Calculated properties

Task: estimate the DFT (r2SCAN) result for LaCoSi3 (space group I4mm, tetragonal).
Answer: cell volume V (Z = 2) 167.5 Å³

Q: What does BLYP give for Mo2CrNbN4 (space group P-3m1, trigonal)?
A: The conventional cell volume is 82.34 Å³ and the number of formula units Z is 1.

Q: What does PBEsol+SOC give for L12 Pd3Ag?
A: The volume of the unit cell is 59.92 Å³, the number of atoms in the cell is 4 and the volume per atom is 14.98 Å³.

Q: What does DFT (r2SCAN) give for RbNa2Sc3Se6 (space group Cm, monoclinic)?
A: The unit cell volume is 603.7 Å³, the number of atoms in the cell is 24 and the volume per atom is 25.15 Å³.

Task: estimate the DFT-PBE result for BaRhAsF (space group P4/nmm).
Answer: unit cell volume 168.1 Å³ and number of atoms in the cell 8

Task: estimate the DFT (r2SCAN) result for InLaYAl (space group F-43m, cubic).
Answer: cell volume (16 atoms) 435.1 Å³ and volume per atom 27.19 Å³

Task: estimate the rVV10 result for WMo3SSe7 (space group P3m1, trigonal).
Answer: volume of the conventional unit cell 251.7 Å³ and number of formula units Z 1

Q: What does DFT (r2SCAN) give for La3Li3Bi4 (space group I-43d, cubic)?
A: The unit-cell volume (Z = 4) is 1077 Å³.

Q: What does DFT-PBEsol give for Ta3N5 (space group Cmcm)?
A: The cell volume V (Z = 4) is 406.7 Å³.

Task: estimate the DFT (LDA) result for BaSrF2 (space group R-3m, rhombohedral).
Answer: volume of the conventional unit cell (hexagonal axes, 12 atoms) 307.2 Å³ and volume per atom 25.60 Å³

Q: What does HSE06+D3 give for cadmium tin phosphide chalcopyrite?
A: The volume of the conventional unit cell (Z = 4) is 391.7 Å³ and the volume per atom is 24.48 Å³.

Task: estimate the PET-OMAD-S (machine-learned potential) result for CuInSn (space group P42/mmc, tetragonal).
Answer: cell volume (6 atoms) 126.0 Å³